Simulation summary

DFT-r2SCAN predicts that Hf2Zn (I4/mmm, No. 139) has a unit cell volume (Z = 2) of 117.1 Å³ and a volume per atom of 19.52 Å³.
DFT-r2SCAN predicts that Nb3V2Ge (C2, No. 5) has a cell volume of 1525 Å³, a number of atoms in the cell of 96 and a volume per atom of 15.89 Å³.
DFT-PBE gives TaWCo6 (P-6m2) a unit cell volume of 93.67 Å³, a number of formula units Z of 1 and a volume per atom of 11.71 Å³.
DFT-PBE gives Ti4Pt3PdSi8 (Pm, No. 6) a volume of the conventional unit cell of 253.1 Å³, a number of formula units Z of 1 and a volume per atom of 15.82 Å³.
DFT-r2SCAN predicts that Co3Zn (R-3m) has a unit cell volume (hexagonal axes, Z = 3) of 136.8 Å³.
r²SCAN+D4 predicts that In2Se7 (P21/c, No. 14) has a cell volume V of 1079 Å³ and a number of atoms in the cell of 36.
rVV10 predicts that Al2Sn4O11 (P-1, No. 2) has a conventional cell volume (17 atoms) of 221.7 Å³ and a volume per atom of 13.04 Å³.
r²SCAN+rVV10 gives C6H6N6O3 (P21/m, No. 11) a cell volume of 415.8 Å³ and a number of formula units Z of 2.
PET-OMat-S (machine-learned potential) gives Sc3FeIn3Ge2 (P-62m, No. 189) a unit cell volume (9 atoms) of 177.7 Å³.
N12 predicts that Ir2Sn (Pnma, No. 62) has a unit cell volume of 190.7 Å³, a number of atoms in the cell of 12 and a volume per atom of 15.89 Å³.
DFT-r2SCAN predicts that Ti3Cu2Pd (P4/mmm, No. 123) has a unit-cell volume of 87.12 Å³ and a number of formula units Z of 1.
DFT-r2SCAN gives TaReP2 (P-6m2, No. 187) a cell volume (4 atoms) of 59.20 Å³.